Calculated properties

Ag2Ga2Sn (C2/m) by DFT (r2SCAN) → EFG tensor eigenvalue Vzz for Sn -18.2 ×10²¹ V/m², EFG asymmetry (Sn) 0.30
rhombohedral Ga₄ZnAs₄S (R3m, #160), CB electrons by r2SCAN+SOC → maximum power factor per unit relaxation time (PF/τ) at room temperature 7.4 ×10¹⁰ W/(m K² s), maximum power factor per unit relaxation time (PF/τ) at 600 K 25 ×10¹⁰ W/(m K² s), maximum power factor per unit relaxation time (PF/τ) at 900 K 53 ×10¹⁰ W/(m K² s)
hexagonal Sc-Pd-Zn compound ScPdZn (P6̄2m, #189) by DFT (r2SCAN) → magnitude of CQ(Zn) 5.03 MHz, highest NQR transition frequency for Zn 1.50 MHz
Ti3CoZn2 (P4/mmm) by MACE-MPA-0 (machine-learned potential) → Voigt–Reuss–Hill shear modulus 33.12 GPa, modulus of elasticity (Hill average) 91.22 GPa, elastic tensor component C11 155.3 GPa, elastic tensor component C12 111.3 GPa, elastic tensor component C13 108.7 GPa, elastic tensor component C33 147.3 GPa
monoclinic silver zinc gallium sulfide (AgZnGaS₃) (Cm, #8), antisite Zn on the Ga sublattice (Zn_Ga), in the growth environment that most promotes this defect by r2SCAN with HSE06 band edges (remark: further charges may be stable) → formation energy E_f of the defect with charge +1 for a Fermi level at the top of the valence band 1.29 eV, formation energy E_f of the defect with charge 0 for a Fermi level at the top of the valence band 0.37 eV, formation energy E_f of the defect with charge -1 for a Fermi level at the top of the valence band 0.82 eV
SrCa2SnS4 (P2/m) by r2SCAN+rVV10 → elastic modulus c11 103 GPa, elastic modulus c12 31.4 GPa, elastic modulus c13 44.3 GPa, elastic modulus c22 106 GPa, elastic modulus c23 41.9 GPa, elastic modulus c33 99.1 GPa
amorphous titanium-oxygen (33.3 at.% Ti and 66.7 at.% O), substitutional Hf impurity at the Ti site (Hf_Ti) by hybrid DFT (HSE06) (remark: this method failed its lab check; a learned potential made the glass) → σ[ε(+1/0)] over sites, level referenced to the VBM 0.24 eV
monoclinic tripotassium hydrogen diselenate (C2/m, #12) by AFQMC on cohesion (with the RPA's size correction) → E_coh (AFQMC) 3.71 eV per atom, correlation share of E_coh 52 %
monoclinic Ni₃Sn₄ (100)/rhombohedral Ga₂O₃ (011̄2) interface by r2SCAN+rVV10 → shortest film–substrate distance 1.98 Å
orthorhombic cobalt tantalum sulfide (CoTaS₄) (Pmn2₁, #31) by hybrid DFT (HSE06) → calculated minimum direct band gap 0.46 eV, calculated SOC-corrected band gap 0.41 eV, calculated direct gap Eg,dir with spin-orbit coupling included 0.46 eV
tetragonal lanthanum ruthenium germanide (LaRu₂Ge₂) (I4/mmm, #139) by DFT (r2SCAN) → B0 124 GPa
orthorhombic calcium zinc oxide (CaZn₃O₄) (Amm2, #38), CB electrons by r2SCAN+SOC → maximum power factor per unit relaxation time (PF/τ) at room temperature 2.1 ×10¹⁰ W/(m K² s), maximum power factor per unit relaxation time (PF/τ) at 600 K 5.7 ×10¹⁰ W/(m K² s), maximum power factor per unit relaxation time (PF/τ) at 900 K 10 ×10¹⁰ W/(m K² s)
rhombohedral platinum gallium oxide (PtGaO₂) (R3̄m, #166) by DFT (r2SCAN) → Pt 5d PDOS at EF (states/eV/Pt atom) 0.38, Ga 4s PDOS at EF (states/eV/Ga atom) 0.001, Ga 4p PDOS at EF (states/eV/Ga atom) 0.002, O 2p PDOS at EF (states/eV/O atom) 0.008
Ga3Al3P4As2 (Cm), Zn substituting for Ga (site 3 of 3), 1 in 9 by hybrid DFT (HSE06) (remark: doubtful: it includes the strain energy of another functional's geometry) → substitution energy E_sub 1.25 eV
rhombohedral AlBN₂ (R3m, #160), (0001)-plane biaxial strain: +2% by DFT-PBEsol (remark: without LO-TO splitting) → ω_max(Γ) 1018 cm⁻¹
Sc3P2 (Pnma) by DFT (r2SCAN) → ωp 2.00 eV, Fermi velocity vF (rms) 2.01 ×10⁵ m/s, ρλ 26.6 ×10⁻¹⁶ Ω m², min. plasma freq. 1.60 eV, largest principal value of ωp 2.39 eV, ρλ along the most favorable axis 18.4 ×10⁻¹⁶ Ω m²
rhombohedral Ca-La-Zn-In compound Ca₂LaZn₂In₂ (R3̄m, #166) by DFT (r2SCAN) → B0 36 GPa
trigonal strontium lanthanum zinc silicide (SrLaZn₂Si₂) (P3̄m1, #164), (0001)-plane biaxial strain: +2.25% by SG4 → volume per atom 22.9 Å3/atom
monoclinic BaMnPO₄F₂ (P2₁/c, #14), evaluated at temperature T = 300 K by r2SCAN+U → lattice thermal conductivity κL in the a direction 1.9 W/m-K, κL along b 0.90 W/m-K, κph ∥ c 1.7 W/m-K
trigonal AlBP₂ (P3m1, #156) by hybrid DFT (HSE06) → calculated Eg^dir 2.107 eV
Cd3ZnSe4 (P-43m), temperature: 300 by Boltzmann equation in r2SCAN+rVV10 → average lattice thermal conductivity at room temperature from the Boltzmann transport equation with r2SCAN 4.86 W/m-K, lattice thermal conductivity along the least conductive direction at room temperature (BTE, r2SCAN) 4.86 W/m-K, κL,max/κL,min at room temperature (r2SCAN, BTE) 1.00, mean relative phonon linewidth at room temperature (dispersion-corrected r2SCAN) 2.6 %, fraction of the phonon thermal conductivity carried by interband tunneling at room temperature (r2SCAN BTE) 2.80 %
tetragonal GaAlCu₂Co₂Ru₂ (P4mm, #99), superlattice with 2/2 periodicity by DFT (r2SCAN) (remark: doubtful) → volume per atom 12.3 Å3/atom
Bi2Te2Se (P21/m) by HSE06+SOC → ratio of electrical conductivity to relaxation time along the highest-conductivity axis at room temperature without doping 0.29 ×10¹⁸ per Ω m s, ratio of electrical conductivity to relaxation time along the highest-conductivity axis at 600 K without doping 3.9 ×10¹⁸ per Ω m s, ratio of electrical conductivity to relaxation time along the highest-conductivity axis at 900 K without doping 13 ×10¹⁸ per Ω m s, electrical conductivity divided by relaxation time (undoped, second-best conducting axis, 300 K) 0.13 ×10¹⁸ per Ω m s, electrical conductivity divided by relaxation time (undoped, second-best conducting axis, 600 K) 1.4 ×10¹⁸ per Ω m s, electrical conductivity divided by relaxation time (undoped, second-best conducting axis, 900 K) 3.5 ×10¹⁸ per Ω m s
Cs4Pa3Si4O17 (C2/m) by DFT (r2SCAN) → net magnetic moment μ 0.04 μ_B/atom
Rb2Cu2PuS4 (C2/m) by DFT (r2SCAN) → dNN(Cu–S) 2.31 Å, dNN(Pu–S) 2.71 Å, dNN(Rb–S) 3.32 Å
trigonal InB₂NSb₂ (P3m1, #156), with the lattice vectors of GaB₂NSb₂ by PET-MAD-S 1.6 (machine-learned potential) → elastic tensor component C44 17.33 GPa, ν_VRH 0.357, longitudinal sound speed in the polycrystalline material 5.460 km/s, isotropic aggregate VS 2.574 km/s, Debye temperature from elastic constants 340.6 K
8H-barium manganese trioxide, evaluated at temperature T = 300 K by r2SCAN+U → a-axis lattice thermal conductivity of a single 100 nm grain 2.7 W/m-K, intragranular κ_lat along the b axis (grain size 100 nm) 2.7 W/m-K, κL along c in a single 100 nm grain 3.9 W/m-K
Cs2NaCrF6 (R-3m) by r2SCAN+U → B0 40 GPa
orthorhombic Mg-Pt compound MgPt₅ (Cmmm, #65), +0.75% [100] uniaxial strain by DFT (r2SCAN) → d_max from Pt to its first coordination shell 2.893 Å
orthorhombic yttrium scandium selenide (Y₃ScSe₄) (Cmmm, #65) by DFT (r2SCAN) → imaginary part of the dielectric constant due to interband transitions at 3 eV 1.2, imaginary part of the dielectric constant due to interband transitions at 5 eV 6.4
Ca2IrO3 (Immm) by SevenNet-0 (machine-learned potential) → Voigt–Reuss–Hill shear modulus 41.70 GPa, modulus of elasticity (Hill average) 111.5 GPa, ν_VRH 0.337, longitudinal sound speed in the polycrystalline material 5.117 km/s, isotropic aggregate VS 2.535 km/s, Debye temperature from elastic constants 354.3 K
monoclinic C₁₆H₁₈ClNO₂ (P2₁, #4) by r2SCAN+rVV10 shifted to the HSE06 gap → refractive index at 589 nm at 33° to the c axis 1.62, index of refraction for b-polarized light (589 nm) 1.77, refractive index n at 43° from [100] (λ = 589 nm) 1.87